Simulation summary

ZnMg2O3 (Immm); PET-OMAD-S (machine-learned potential); cell volume (12 atoms) 113.9 Å³
CoLuC2 (Amm2); r²SCAN; cell volume (Z = 2) 90.16 Å³
CsBiO5S (P-1); r²SCAN; cell volume (Z = 2) 288.8 Å³
NiAs-type SnPt (P63/mmc); PET-OMat-S (machine-learned potential); cell volume 83.21 Å³; number of formula units Z 2
α-ThSi2-type lanthanum digermanide; HSE06; cell volume (12 atoms) 287.3 Å³
Na3VO4 (sodium orthovanadate) (P-421c); r²SCAN; cell volume (Z = 8) 851.8 Å³
LiYPd (P-62m); r²SCAN; cell volume (9 atoms) 180.9 Å³
CsMnGaF7 (C2); r2SCANh; cell volume (Z = 8) 1185 Å³; volume per atom 14.81 Å³